Simulation summary

Within rev-vdW-DF2, monoclinic chromous sulfide is found to have a unit-cell volume (Z = 4) of 111.4 Å³.
Within r2SCAN meta-GGA, HfPt7Ge2 (space group I4/mmm) is found to have a unit cell volume of 327.6 Å³ and a number of atoms in the cell of 20.
Within r2SCAN meta-GGA, AgAl2AsSe2 (space group I-4m2) is found to have a volume of the unit cell of 289.1 Å³, a number of formula units Z of 2 and a volume per atom of 24.09 Å³.
Mo2Pt3Ni (space group P-6m2) was studied in r2SCAN meta-GGA, where its volume of the unit cell equals 87.49 Å³ and its number of atoms in the cell equals 6.
Within r2SCAN meta-GGA, TmIrPd8 (space group P4/m) is found to have a unit cell volume of 155.2 Å³ and a number of formula units Z of 1.
Within rVV10, InBi3STe5 (space group Cm) is found to have a unit cell volume (Z = 2) of 698.8 Å³.
SrPbRu2O6 (space group Pmn2_1) was studied in SevenNet-l3i5 (machine-learned potential), where its conventional cell volume (Z = 2) equals 253.3 Å³.
Within rVV10, Zr3SeS2H3Cl3 (space group Cm) is found to have a conventional cell volume of 425.2 Å³ and a number of atoms in the cell of 24.
Within HSE12s, Hf6NiGa2 (space group P-62m) is found to have a volume of the conventional unit cell (Z = 1) of 175.4 Å³ and a volume per atom of 19.49 Å³.
K4AuCl3 (space group Pm-3m) was studied in BEEF-vdW, where its cell volume V (Z = 1) equals 284.6 Å³.
Within SevenNet-l3i5 (machine-learned potential), Zn3SeC3 (space group P-6m2) is found to have a unit cell volume (7 atoms) of 93.63 Å³.
Sc2Ti5Ge2N10 (space group P-3m1) was studied in r2SCAN+rVV10, where its unit cell volume (Z = 1) equals 197.8 Å³.
potassium antimony hexafluoride (space group Fm-3m) was studied in WC, where its unit-cell volume equals 758.0 Å³ and its number of atoms in the cell equals 32.
Within DFT-LDA, AuSbTe2 (space group R3m) is found to have a unit cell volume (hexagonal axes, Z = 3) of 314.9 Å³.
Mg4ZnSe5 (space group I4/m) was studied in r2SCAN meta-GGA, where its cell volume equals 403.4 Å³, its number of formula units Z equals 2 and its volume per atom equals 20.17 Å³.
Ta3Nb2Ru3 (space group Cmmm) was studied in r2SCAN meta-GGA, where its cell volume equals 259.6 Å³, its number of atoms in the cell equals 16 and its volume per atom equals 16.22 Å³.
CdS (space group Cmc21) was studied in DFT (PBEsol), where its unit cell volume (Z = 4) equals 199.0 Å³.
mullite-type Bi2Ga4O9 was studied in HSE06 hybrid DFT, where its volume of the conventional unit cell (Z = 2) equals 393.3 Å³.
Within DFT (PBE), ZrGeSi2O8 (space group P3) is found to have a conventional cell volume (Z = 1) of 231.6 Å³.
NaCl-type strontium monoxide was studied in r2SCAN meta-GGA, where its unit-cell volume (Z = 4) equals 138.1 Å³.
Within HSEsol, YbCu15ZnGa15Te32 (space group P1) is found to have a unit cell volume (64 atoms) of 1750 Å³.
Within PET-MAD-S 1.6 (machine-learned potential), Mo2RhPt (space group P4mm) is found to have a conventional cell volume (Z = 1) of 60.13 Å³.
Within r2SCAN meta-GGA, LaY(BF4)6 (space group R-3) is found to have a unit-cell volume (hexagonal axes, 96 atoms) of 1406 Å³.
ScIr2Sn2 (space group Pmmn) was studied in r2SCAN+rVV10, where its unit cell volume equals 191.1 Å³, its number of formula units Z equals 2 and its volume per atom equals 19.11 Å³.
Mg18Hg17GaS36 (space group C2) was studied in r2SCANh, where its cell volume equals 3466 Å³ and its number of formula units Z equals 2.
Within DFT-LDA, NiPtBi2 (space group P-3m1) is found to have a conventional cell volume (4 atoms) of 81.58 Å³.
ordered InP0.75As0.25 (space group I-42m) was studied in PET-OMAD-S (machine-learned potential), where its unit cell volume equals 417.3 Å³ and its number of atoms in the cell equals 16.
Sr2MnSnO6 (space group P4/mmm) was studied in r2SCAN+U, where its unit cell volume (Z = 1) equals 122.4 Å³.
Within PET-OMAD-S (machine-learned potential), HfWO5 (space group Pmc2_1) is found to have a unit-cell volume (Z = 2) of 236.2 Å³.
V2Au3P3 (space group P2_1/m) was studied in r2SCAN+rVV10, where its volume of the unit cell (Z = 8) equals 970.9 Å³ and its volume per atom equals 15.17 Å³.
MgHg2SSe2 (space group P3m1) was studied in r2SCAN meta-GGA, where its unit cell volume equals 131.5 Å³ and its number of atoms in the cell equals 6.
Within r2SCAN meta-GGA, Fe2NiPd (space group P4/nmm) is found to have a volume of the unit cell of 100.1 Å³ and a number of formula units Z of 2.